DFT results

## O9Pb3SnTi2 [Cm, No. 8]
MACE-MPA-0 (machine-learned potential) results
conventional cell volume: 408.1 Å³
number of atoms in the cell: 30

## GeIrSe [P21]
r²SCAN results
volume of the unit cell: 216.6 Å³
number of atoms in the cell: 12
volume per atom: 18.05 Å³

## NbN [P63mc]
LDA results
unit cell volume: 50.60 Å³
number of formula units Z: 2

## chromium nitride [P6_3/mmc, No. 194]
r²SCAN results
unit cell volume (Z = 4): 64.23 Å³

## monoclinic tungsten dioxide
r²SCAN+U results
unit cell volume: 137.0 Å³
number of atoms in the cell: 12

## Cu2HgGeTe2Se2 [Fmm2]
r²SCAN+rVV10 results
unit cell volume (32 atoms): 815.7 Å³

## CuPt [Pmmn, No. 59]
r²SCAN results
volume of the unit cell (Z = 2): 54.51 Å³

## AuBrCO [Pmmn, No. 59]
rVV10 results
unit-cell volume: 194.5 Å³
number of formula units Z: 2

## CoRuW6 [Pm-3, No. 200]
optB86b-vdW results
unit-cell volume (Z = 1): 119.6 Å³

## hawleyite (cadmium sulfide)
PET-OMAD-S (machine-learned potential) results
conventional cell volume: 198.0 Å³
number of formula units Z: 4
volume per atom: 24.74 Å³

## Bi4GeTe7 [P-3m1]
r²SCAN+rVV10 results
unit cell volume (12 atoms): 402.1 Å³
volume per atom: 33.51 Å³

## Sc2CrN3 [I4/mmm]
HSE06 results
remark: not the ground state
unit-cell volume: 126.6 Å³
number of atoms in the cell: 12

## C4OSn5 [Immm, No. 71]
MACE-MPA-0 (machine-learned potential) results
unit-cell volume (Z = 2): 274.5 Å³

## O6Sc3Ti [Ia-3, No. 206]
r²SCAN results
volume of the unit cell: 931.2 Å³
number of formula units Z: 8

## C4H12Br6O4Ta2 [P-1, No. 2]
r²SCAN+D3(BJ)-ATM results
cell volume V (Z = 1): 415.5 Å³
volume per atom: 14.84 Å³

## Al3N7Sc4 [R-3m, No. 166]
r²SCAN results
unit-cell volume (hexagonal axes): 423.4 Å³
number of atoms in the cell: 42
volume per atom: 10.08 Å³

## Pb2Sn3HgTe6 [C2/m]
PET-OMAD-S (machine-learned potential) results
unit cell volume: 747.7 Å³
number of atoms in the cell: 24

## AlGa2P3 [Cmc2_1, No. 36]
BEEF-vdW results
cell volume V (24 atoms): 503.3 Å³
volume per atom: 20.97 Å³

## CdMgO2 [P4/mmm, No. 123]
r²SCAN results
conventional cell volume: 46.24 Å³
number of formula units Z: 1

## SbTi3 [Pm-3n, No. 223]
r²SCAN results
unit cell volume: 141.4 Å³
number of atoms in the cell: 8

## A15 Cr3Ga [Pm-3n, No. 223]
PBE results
conventional cell volume: 96.96 Å³
number of formula units Z: 2

## CuTe2Tl [I-42d, No. 122]
MACE-MPA-0 (machine-learned potential) results
volume of the conventional unit cell: 516.3 Å³
number of formula units Z: 4

## alpha-vanadium pentoxide [Pmmn, No. 59]
r²SCAN results
unit-cell volume: 178.4 Å³
number of formula units Z: 2
volume per atom: 12.74 Å³

## As2K3RbZn [R3m, No. 160]
PBEsol results
unit cell volume (hexagonal axes, Z = 3): 767.2 Å³

## AsCoGaO [P4/nmm, No. 129]
r²SCAN results
unit cell volume: 125.1 Å³
number of atoms in the cell: 8

## AgAu2Bi [F-43m, No. 216]
PBEsol results
unit-cell volume (16 atoms): 319.5 Å³

## AlGaSc2Te6 [Cm, No. 8]
r²SCAN results
unit-cell volume (20 atoms): 626.0 Å³

## Y2CH [R-3m]
PBEsol results
unit-cell volume (hexagonal axes): 187.8 Å³
number of formula units Z: 3

## GaMg16O24Sr7 [Fmm2, No. 42]
r²SCAN results
unit cell volume (Z = 4): 2344 Å³

## AgBTi [P-3m1, No. 164]
GAM results
unit cell volume (6 atoms): 80.39 Å³

## O2P2Th2Zn [P-4m2, No. 115]
r²SCAN+rVV10 results
cell volume: 125.6 Å³
number of atoms in the cell: 7

## CuGe2O6Sr [P-1, No. 2]
r²SCAN results
unit cell volume (Z = 2): 288.8 Å³